According to HSE06, C₆H₃Li₂N₃O₇ (#4) has an electronic permittivity of 2.57, a refractive index of 1.60, a birefringence of 0.232, a reflectance below the gap of 0.054 and an electronic polarisability of 17.5 Å³ per formula unit.

According to r²SCAN+rVV10, CaLaSe₂ (#141) has a nearest neighbours (Ca–Se) of 2.92 Å and a nearest neighbours (La–Se) of 3.00 Å.

At the r²SCAN+rVV10 and r²SCAN level, KNiPS₄ (#136) shows an electron Frohlich coupling of 1.58, an electron polaron binding of 43 meV, an electron polaron mass of 1.3 m_e, a hole Frohlich coupling of 3.96 and a hole polaron binding of 111 meV.

At the r²SCAN+rVV10 level, Ag(111) deposited on Ta-terminated Ta₂AlC(0001) (211 MAX type) shows a work of separation of 3.30 J/m², a work of adhesion (at most twice the metal's surface energy) of 2.48 J/m², a contact angle of 0 degrees and a spacing of 2.44 Å.

At the HSE06 level, defect chalcopyrite CdGa2Te4 (I-4) (on the lattice of MgGa2Te4) shows a theoretical smallest direct gap of 1.946 eV.

According to r²SCAN+rVV10, LaSnTe₃ (#12) has a hole mass (at 7° from the normal to the ab plane) of 0.16 m_e, a hole mass (along b) of 0.59 m_e and a hole mass (at 7° from a) of 2.0 m_e.

At the r²SCAN level, TiMnRhAl (#119) shows an energy of formation of -0.66 eV/atom.

According to r²SCAN, a neutral Hf vacancy (V_Hf) in InHf₃N₂ (#194) (4f (1/3, 2/3, z) with z = 0.13, Hf-rich chemical potentials) has a defect formation energy of 2.53 eV.